Task: estimate the PET-OMat-S (machine-learned potential) result for W2ReO9 (Cmmm).
Answer: unit cell volume (Z = 2) 339.6 Å³ and volume per atom 14.15 Å³